an optimally tuned hybrid run on CaSc2O4 (Pnma) finished: calculated band gap = 6.04 eV
DFT (r2SCAN) run on Pr₂(HPO₃)₃·H₂O (P2₁/c) finished: mean Bader basin volume (Pr) = 17.1 Å³, mean Bader basin volume (H) = 6.2 Å³, mean Bader basin volume (P) = 3.7 Å³, mean Bader basin volume (O) = 16.5 Å³
DFT (r2SCAN) run on MoPb₃O₆ (C2/m), -3% (001) biaxial strain finished: volume = 15.1 Å³ per atom
r2SCAN+rVV10 run on amorphous Sb21Si15Te64 (remark: a learned potential made the glass) finished: harmonic heat capacity (500 K) = 0.220 J/(g K), harmonic heat capacity (600 K) = 0.221 J/(g K)
DFT (r2SCAN) run on Zn₃IrLa₂ (Cm) finished: elastic constant (C46) = 10.2 GPa
r2SCAN+U run on double perovskite UCoSr₂O₆, T/K = 300 finished: lattice thermal conductivity = 3.2 W/(m K), isotopically pure lattice thermal conductivity = 3.2 W/(m K), lattice thermal conductivity in 100 nm grains = 2.5 W/(m K), lattice thermal diffusivity = 1.3 mm²/s, isochoric heat capacity = 2.52 MJ/(m³ K), heat capacity weighted anharmonic linewidth percent of frequency = 3.3
DFT (r2SCAN) run on Mg2Ir5BeB2 (P4/mbm) finished: plasma frequency = 5.06 eV, rms Fermi velocity = 5.77 ×10⁵ m/s, resistivity times mean free path = 13.0 ×10⁻¹⁶ Ω m², lowest plasma frequency = 3.41 eV, highest plasma frequency = 7.32 eV, resistivity times mean free path along best axis = 6.55 ×10⁻¹⁶ Ω m²
r2SCAN+rVV10+SOC run on AlScPAs (P3m1) (remark: doubtful: it includes the strain energy of another functional's geometry) finished: formation energy = -0.82 eV per atom
r2SCAN+U+rVV10 run on MnTlCl₃ (Pnma), T/K = 300 finished: lattice thermal conductivity within one 100 nm grain (a) = 0.45 W/(m K), lattice thermal conductivity within one 100 nm grain (b) = 0.92 W/(m K), lattice thermal conductivity within one 100 nm grain (c) = 0.45 W/(m K)
r2SCAN+rVV10 run on PuLiK₂Cl₆ (P2₁/c) finished: formation energy = -2.35 eV per atom
DFT (r2SCAN) run on MgTeO₄ (P2/c) finished: gap slope with pressure = 33.2 meV/GPa, calculated gap slope with log volume = -4.56 eV, calculated least direct gap slope with log volume = -4.66 eV, hydrostatic bulk modulus = 138 GPa
EV93 run on Pb₂La₅O₁₂ (C2/m) finished: density of states within about 0.4 eV of the Fermi level = 1.014 states/eV per atom
DFT (r2SCAN) run on TaTi₄Ge₃ (I4/mcm) finished: plasma frequency = 2.57 eV, rms Fermi velocity = 2.47 ×10⁵ m/s, resistivity times mean free path = 20.1 ×10⁻¹⁶ Ω m², lowest plasma frequency = 1.83 eV, highest plasma frequency = 3.62 eV, resistivity times mean free path along best axis = 11.6 ×10⁻¹⁶ Ω m²
HISS run on AlGaCdSeS₂Te (P1) finished: lowest optical phonon at the zone centre (negative if imaginary) = 62.93 cm⁻¹
r2SCAN+rVV10 run on Bi(0001) deposited on SnO2-ended cubic perovskite-structured BaSnO₃(001) finished: spacing = 2.22 Å
r2SCAN+rVV10 run on film of ZrRu(100) (Pm3̄m) on SnO(001) (P4/nmm) (remark: this method failed a lab check: work of separation) finished: work of separation = 1.80 J/m²
DFT (r2SCAN) run on L10 PtFe finished: magnetisation μ0M in r2SCAN = 1.49 T, self-consistent anisotropy field in r2SCAN = 17.1 T, self-consistent bound on the energy product in r2SCAN = 442 kJ/m³, self-consistent magnetic hardness κ in r2SCAN = 2.40
DFT (r2SCAN) run on Ba₅Ge₃F (I4/mcm) finished: volume = 33.5 Å³ per atom
r2SCAN+rVV10 with HSE06 band edges run on GaSe (P-6m2), F on Se's site, site 2g at 0 0 0.35, in the growth that favours it most finished: formation energy with Fermi level at valence band top (charge +1) = 1.06 eV, formation energy with Fermi level at valence band top (charge 0) = 1.77 eV, formation energy with Fermi level at valence band top (charge -1) = 2.58 eV
DFT (LDA) run on HfCdO₃ (R3̄) finished: calculated smallest direct gap = 3.264 eV
DFT (r2SCAN) run on Pd₄Sr₂Ge₃P (P4̄m2) finished: plasma frequency = 4.46 eV, rms Fermi velocity = 6.00 ×10⁵ m/s, resistivity times mean free path = 15.4 ×10⁻¹⁶ Ω m², lowest plasma frequency = 2.58 eV, highest plasma frequency = 5.15 eV, resistivity times mean free path along best axis = 11.3 ×10⁻¹⁶ Ω m²
HSE06 + spin-orbit coupling run on In₀.₅Al₀.₄₃₇₅Ga₀.₀₆₂₅P/GaAs heterojunction, coherently strained to (001)-oriented GaAs finished: hole barrier from the first layer into the second = -0.723 eV, calculated first layer's gap = 2.197 eV, calculated second layer's gap = 1.304 eV
DFT (r2SCAN) run on GaAgSe₂O₈ (C2/m) finished: mean electron effective mass = 0.42 electron masses
DFT (r2SCAN) run on PbGeO₄ (Pbcn) finished: shear modulus = 84 GPa, Young's modulus = 217 GPa